Computed values

CaSe2O5 in Pbcn, #60 (T = 300 K) was studied in DFT (r2SCAN), where its CV per unit volume equals 1.96 MJ/(m³ K).
Sr2CrO4Cl in Pbcm, #57 (T = 300 K) was studied in r²SCAN+U, where its CV per unit volume equals 1.93 MJ/(m³ K).
Within DFT (r2SCAN), K2Pd(SO4)2 in P-1 (at 300 K) is found to have a CV per unit volume of 1.71 MJ/(m³ K).
MgCN2 in P6_3/mmc, #194 (T = 300 K) was studied in DFT (r2SCAN), where its CV per unit volume equals 2.45 MJ/(m³ K).